DFT results

[r2SCAN with HSE06 band edges] Cu1 Se2 Y1 in C2/m, No. 12, substitutional magnesium impurity at the yttrium site, at the defect's most favorable μ limit: midgap formation energy = 0.19 eV
[r2SCAN+SOC] ordered Ta0.5Nb0.5Pt in C2/m, No. 12: mean density of states in a window of roughly ±0.2 eV centred on EF = 0.761 states/eV per atom